Al6C3N2 (R-3m) was studied in r²SCAN, where its phonon contribution to the Helmholtz free energy (T = 50 K) equals 90 meV atom⁻¹, its phonon contribution to the Helmholtz free energy (T = 100 K) equals 90 meV atom⁻¹, its phonon contribution to the Helmholtz free energy (T = 200 K) equals 86 meV atom⁻¹, its phonon contribution to the Helmholtz free energy (T = 298 K) equals 77 meV atom⁻¹, its phonon contribution to the Helmholtz free energy (T = 600 K) equals 17 meV atom⁻¹ and its phonon contribution to the Helmholtz free energy (T = 1000 K) equals -114 meV atom⁻¹.
cubic iron platinum oxide Fe2Pt2O7 (Fd-3m) was studied in r2SCAN+U, where its phonon contribution to the Helmholtz free energy (T = 50 K) equals 72 meV atom⁻¹, its phonon contribution to the Helmholtz free energy (T = 100 K) equals 71 meV atom⁻¹, its phonon contribution to the Helmholtz free energy (T = 200 K) equals 63 meV atom⁻¹, its phonon contribution to the Helmholtz free energy (T = 298 K) equals 48 meV atom⁻¹, its phonon contribution to the Helmholtz free energy (T = 600 K) equals -33 meV atom⁻¹ and its phonon contribution to the Helmholtz free energy (T = 1000 K) equals -195 meV atom⁻¹.
orthorhombic LaAuOS (Cmme) was studied in r²SCAN, where its phonon contribution to the Helmholtz free energy (T = 50 K) equals 36 meV atom⁻¹, its phonon contribution to the Helmholtz free energy (T = 100 K) equals 32 meV atom⁻¹, its phonon contribution to the Helmholtz free energy (T = 200 K) equals 12 meV atom⁻¹, its phonon contribution to the Helmholtz free energy (T = 298 K) equals -18 meV atom⁻¹, its phonon contribution to the Helmholtz free energy (T = 600 K) equals -150 meV atom⁻¹ and its phonon contribution to the Helmholtz free energy (T = 1000 K) equals -385 meV atom⁻¹.
Within r²SCAN, tetragonal praseodymium manganese silicide PrMn2Si2 (I4/mmm) is found to have a phonon contribution to the Helmholtz free energy (T = 50 K) of 38 meV atom⁻¹, a phonon contribution to the Helmholtz free energy (T = 100 K) of 36 meV atom⁻¹, a phonon contribution to the Helmholtz free energy (T = 200 K) of 21 meV atom⁻¹, a phonon contribution to the Helmholtz free energy (T = 298 K) of -4 meV atom⁻¹, a phonon contribution to the Helmholtz free energy (T = 600 K) of -123 meV atom⁻¹ and a phonon contribution to the Helmholtz free energy (T = 1000 K) of -339 meV atom⁻¹.
orthorhombic yttrium aluminum silicide Y2AlSi2 (Immm) was studied in r²SCAN, where its phonon contribution to the Helmholtz free energy (T = 50 K) equals 40 meV atom⁻¹, its phonon contribution to the Helmholtz free energy (T = 100 K) equals 38 meV atom⁻¹, its phonon contribution to the Helmholtz free energy (T = 200 K) equals 24 meV atom⁻¹, its phonon contribution to the Helmholtz free energy (T = 298 K) equals 1 meV atom⁻¹, its phonon contribution to the Helmholtz free energy (T = 600 K) equals -113 meV atom⁻¹ and its phonon contribution to the Helmholtz free energy (T = 1000 K) equals -322 meV atom⁻¹.
Within r²SCAN, hexagonal rubidium titanium fluoride Rb2TiF6 (P63mc) is found to have a phonon contribution to the Helmholtz free energy (T = 50 K) of 44 meV atom⁻¹, a phonon contribution to the Helmholtz free energy (T = 100 K) of 39 meV atom⁻¹, a phonon contribution to the Helmholtz free energy (T = 200 K) of 20 meV atom⁻¹, a phonon contribution to the Helmholtz free energy (T = 298 K) of -8 meV atom⁻¹, a phonon contribution to the Helmholtz free energy (T = 600 K) of -134 meV atom⁻¹ and a phonon contribution to the Helmholtz free energy (T = 1000 K) of -359 meV atom⁻¹.
CaPtGa2 (Cmcm) was studied in r²SCAN, where its phonon contribution to the Helmholtz free energy (T = 50 K) equals 25 meV atom⁻¹, its phonon contribution to the Helmholtz free energy (T = 100 K) equals 20 meV atom⁻¹, its phonon contribution to the Helmholtz free energy (T = 200 K) equals -3 meV atom⁻¹, its phonon contribution to the Helmholtz free energy (T = 298 K) equals -37 meV atom⁻¹, its phonon contribution to the Helmholtz free energy (T = 600 K) equals -185 meV atom⁻¹ and its phonon contribution to the Helmholtz free energy (T = 1000 K) equals -441 meV atom⁻¹.
Within r2SCAN+U, rhombohedral copper cobalt oxide CuCoO3 (R-3) is found to have a phonon contribution to the Helmholtz free energy (T = 50 K) of 78 meV atom⁻¹, a phonon contribution to the Helmholtz free energy (T = 100 K) of 77 meV atom⁻¹, a phonon contribution to the Helmholtz free energy (T = 200 K) of 72 meV atom⁻¹, a phonon contribution to the Helmholtz free energy (T = 298 K) of 61 meV atom⁻¹, a phonon contribution to the Helmholtz free energy (T = 600 K) of -6 meV atom⁻¹ and a phonon contribution to the Helmholtz free energy (T = 1000 K) of -151 meV atom⁻¹.
tetragonal Ce-Rh-In compound Ce2RhIn8 (P4/mmm) was studied in r²SCAN, where its phonon contribution to the Helmholtz free energy (T = 50 K) equals 19 meV atom⁻¹, its phonon contribution to the Helmholtz free energy (T = 100 K) equals 12 meV atom⁻¹, its phonon contribution to the Helmholtz free energy (T = 200 K) equals -16 meV atom⁻¹, its phonon contribution to the Helmholtz free energy (T = 298 K) equals -56 meV atom⁻¹, its phonon contribution to the Helmholtz free energy (T = 600 K) equals -223 meV atom⁻¹ and its phonon contribution to the Helmholtz free energy (T = 1000 K) equals -504 meV atom⁻¹.
Within r²SCAN, ν-DyBO3 (P-1) is found to have a phonon contribution to the Helmholtz free energy (T = 50 K) of 94 meV atom⁻¹, a phonon contribution to the Helmholtz free energy (T = 100 K) of 93 meV atom⁻¹, a phonon contribution to the Helmholtz free energy (T = 200 K) of 84 meV atom⁻¹, a phonon contribution to the Helmholtz free energy (T = 298 K) of 70 meV atom⁻¹, a phonon contribution to the Helmholtz free energy (T = 600 K) of -6 meV atom⁻¹ and a phonon contribution to the Helmholtz free energy (T = 1000 K) of -157 meV atom⁻¹.
Within r2SCAN+rVV10, trigonal tungsten molybdenum sulfide WMoS4 (P-3m1) is found to have a phonon contribution to the Helmholtz free energy (T = 50 K) of 54 meV atom⁻¹, a phonon contribution to the Helmholtz free energy (T = 100 K) of 52 meV atom⁻¹, a phonon contribution to the Helmholtz free energy (T = 200 K) of 43 meV atom⁻¹, a phonon contribution to the Helmholtz free energy (T = 298 K) of 25 meV atom⁻¹, a phonon contribution to the Helmholtz free energy (T = 600 K) of -70 meV atom⁻¹ and a phonon contribution to the Helmholtz free energy (T = 1000 K) of -252 meV atom⁻¹.
Within r²SCAN, tetragonal Mn-Fe compound MnFe7 (I4/mmm) is found to have a phonon contribution to the Helmholtz free energy (T = 50 K) of 37 meV atom⁻¹, a phonon contribution to the Helmholtz free energy (T = 100 K) of 35 meV atom⁻¹, a phonon contribution to the Helmholtz free energy (T = 200 K) of 21 meV atom⁻¹, a phonon contribution to the Helmholtz free energy (T = 298 K) of -3 meV atom⁻¹, a phonon contribution to the Helmholtz free energy (T = 600 K) of -120 meV atom⁻¹ and a phonon contribution to the Helmholtz free energy (T = 1000 K) of -334 meV atom⁻¹.